Computed values

intermetallic GdCo in P6$_{3}$/mmc, no. 194 was studied in DFT (r2SCAN), where its formation energy equals -0.09 eV per atom.

arsenolite (As$_{4}$O$_{6}$) was studied in r2SCAN+rVV10, where its C$_{11}$ equals 25.8 GPa, its C$_{12}$ equals 8.9 GPa and its C$_{44}$ equals 13.7 GPa.

Sr$_{3}$ZrV$_{2}$O$_{9}$ (strontium zirconium vanadium oxide) in C2, no. 5 was studied in hybrid DFT (HSE06), where its maximum magnitude of the atomic-sphere moment μ(V) equals 0.75 Bohr magnetons.

Within DFT (r2SCAN), BaCa2Ag9 in R-3m is found to have a V$_{zz}$(Ba) of 8.10 ×10²¹ V/m², an asymmetry parameter η of the Ba EFG tensor of 0.00, a Ba quadrupolar coupling constant C$_{Q}$ (absolute value) of 46.2 MHz, a highest-frequency Ba NQR line of 23.1 MHz, a V$_{zz}$(Ca) of 0.22 ×10²¹ V/m² and an asymmetry parameter η of the Ca EFG tensor of 0.00.

gray antimony (Sb) was studied in r2SCAN+rVV10, where its PDOS(E$_{F}$) of antimony 5s orbitals per eV per atom of Sb equals 0.015 and its PDOS(E$_{F}$) of antimony 5p orbitals per eV per atom of Sb equals 0.056.

Within r2SCAN-L, RbMgSbI6 in P312 is found to have a formation energy of -1.06 eV per atom.

Within hybrid DFT (HSE06), ordered In$_{0.25}$Al$_{0.75}$As$_{0.5}$Sb$_{0.25}$P$_{0.25}$ in Pm, no. 6 is found to have a lowest optical phonon frequency at Γ (imaginary shown as negative) of 49.43 cm^-1.

Within r2SCAN+rVV10 with HSE06 band edges, the AlSb(110) (F$\bar{4}$3m)/Ba$_{4}$Ta$_{2}$O$_{9}$(0001) (P6$_{3}$/m) heterojunction is found to have a VBO (AlSb relative to Ba$_{4}$Ta$_{2}$O$_{9}$) of 2.08 eV and a CBO (AlSb relative to Ba$_{4}$Ta$_{2}$O$_{9}$) of -1.96 eV.